Task: estimate the r2SCAN+rVV10 result for AgInTeSe(111̄) surface (space group Cc, no. 9) (top layer Te, then In, Te and In, from the bulk band edges).
Answer: surface electron affinity 4.84 eV